DFT results

* intermetallic PdPt2Cu in R-3m: r2SCAN energy above hull 9 meV/atom, cohesive energy 4.95 eV/atom, states at Fermi level 0.98 per eV per atom, unenhanced Sommerfeld coefficient 9.20 mJ/(mol K²), density 16.18 g/cm³, formation energy with spin-orbit coupling -0.110 eV/atom
* Rb3Li2F6 (rubidium lithium fluoride) in Fmmm: r2SCAN energy above hull 49 meV/atom, cohesive energy 3.67 eV/atom, states at Fermi level 0.37 per eV per atom, unenhanced Sommerfeld coefficient 9.7 mJ/(mol K²), density 3.59 g/cm³
* intermetallic NiCuGaAl in F-43m: r2SCAN energy above hull 82 meV/atom, cohesive energy 4.07 eV/atom, states at Fermi level 0.22 per eV per atom, unenhanced Sommerfeld coefficient 2.08 mJ/(mol K²), density 7.38 g/cm³
* Rh7Sn3B2 (rhodium tin boride) in Cmmm: r2SCAN energy above hull 81 meV/atom, cohesive energy 5.41 eV/atom, states at Fermi level 0.33 per eV per atom, unenhanced Sommerfeld coefficient 9.4 mJ/(mol K²), density 10.54 g/cm³, formation energy with spin-orbit coupling -0.382 eV/atom
* CaRu2SiP in I4mm: r2SCAN energy above hull 0.0 meV/atom, cohesive energy 5.48 eV/atom, states at Fermi level 0.53 per eV per atom, unenhanced Sommerfeld coefficient 6.20 mJ/(mol K²), density 6.13 g/cm³
* intermetallic Y2RuCo, (110)-oriented film, thickness ≈ 7 Å: PBEsol+DMFT electronic heat capacity coefficient γ 32.540 mJ/(mol K²)
* LaCoSi in P4/nmm: r2SCAN+rVV10 vibrational entropy (50 K) 7.8 J/(mol K), vibrational entropy (100 K) 27.3 J/(mol K), vibrational entropy (200 K) 63.0 J/(mol K), vibrational entropy (298 K) 88.8 J/(mol K), vibrational entropy (600 K) 138.3 J/(mol K), vibrational entropy (1000 K) 176.1 J/(mol K)
* Mg3N2 in Ia-3: r2SCAN, harmonic ratio of the lowest phonon gap's upper edge to its lower (1 if there is no gap) by r2SCAN 1, zero-point energy by r2SCAN 73.1 meV per atom, vibrational entropy at 298 K by r2SCAN 72.5 J/(mol K); vs experiment: standard entropy 88 J/(mol K) (cubic)
* intermetallic BaSr2Ca6 in P-6m2: r2SCAN energy above hull 56 meV/atom, cohesive energy 1.96 eV/atom, states at Fermi level 0.73 per eV per atom, unenhanced Sommerfeld coefficient 15.57 mJ/(mol K²), density 2.09 g/cm³
* Mo3ReO12 (molybdenum rhenium oxide) in P1: r2SCAN+U, quasi-harmonic to first order, at constant pressure, with the electrons' part, if any heat capacity at constant pressure at 300 K by r2SCAN+U 298 J/(mol K)
* ZrSiO4 in I41/amd: r2SCAN, harmonic, at constant volume harmonic heat capacity at 298 K by r2SCAN 99.0 J/(mol K); vs experiment: heat capacity 101 J/(mol K) (zircon, 294 to 324 K, mean over range)
* AgCu2GaTe4 in I-42m: r2SCAN+rVV10 energy above hull 36 meV/atom, cohesive energy 3.22 eV/atom, states at Fermi level 0.61 per eV per atom, unenhanced Sommerfeld coefficient 11.60 mJ/(mol K²), density 6.25 g/cm³, formation energy with spin-orbit coupling -0.157 eV/atom
* Sb1 Sc1 Se3 in R3m: r2SCAN+rVV10 isochoric heat capacity (50 K) 47.5 J/(mol K), isochoric heat capacity (100 K) 89.5 J/(mol K), isochoric heat capacity (200 K) 113.5 J/(mol K), isochoric heat capacity (298 K) 119.5 J/(mol K), isochoric heat capacity (600 K) 123.5 J/(mol K), isochoric heat capacity (1000 K) 124.0 J/(mol K)
* Hf6Ni2CO in C2/m: PBEsol+DMFT electronic heat capacity coefficient γ 10.46 mJ/(mol K²)
* Y5NiRh4 in P4/mmm: r2SCAN energy above hull 14 meV/atom, cohesive energy 5.46 eV/atom, states at Fermi level 0.49 per eV per atom, unenhanced Sommerfeld coefficient 11.6 mJ/(mol K²), density 7.68 g/cm³
* Ag2CdSnSeS3 in Cm: r2SCAN+rVV10 isochoric heat capacity (50 K) 80.8 J/(mol K), isochoric heat capacity (100 K) 130.4 J/(mol K), isochoric heat capacity (200 K) 173.6 J/(mol K), isochoric heat capacity (298 K) 186.4 J/(mol K), isochoric heat capacity (600 K) 196.0 J/(mol K), isochoric heat capacity (1000 K) 198.4 J/(mol K)